Crystal  Space group  System  Method  Result
SnSbTe4  C2/m  -  r2SCAN+rVV10  E_form -0.09 eV/atom
MoW  P4/nmm, no. 129  -  DFT (r2SCAN)  E_form 0.00 eV/atom
RuPdO4  Cmmm, no. 65  (100) surface plane  DFT (r2SCAN)  surface energy γ 0.91 J/m2
GaInTeO6  P-31c, no. 163  -  DFT (r2SCAN)  optical permittivity ε_opt 3.98; ionic dielectric constant ε_ion 7.36; real part of the refractive index 2.00; birefringence 0.085; optical reflectivity at photon energies below Eg 0.111; electronic polarizability 12.2 Å³ per formula unit